We ran r²SCAN on TiMo7 intermetallic (P4/mmm, no. 123) and found that its ρ(300 K) for 8 nm × 8 nm wire from r2SCAN is 16.6 μΩ·cm.